First-principles data

AgInCr4Se8 [F-43m, no. 216] / r2SCAN shifted to the HSE06 gap / 589 nm absorption coefficient due to k-conserving transitions: 22 per μm / ideal solar cell efficiency for a 0.5 μm thick absorber with direct absorption only: 15.3 %
Ba2SmRuO6 [Fm-3m, no. 225] / r2SCAN shifted to the HSE06 gap / 589 nm absorption coefficient due to k-conserving transitions: 0.00 per μm / ideal solar cell efficiency for a 0.5 μm thick absorber with direct absorption only: 5.3 %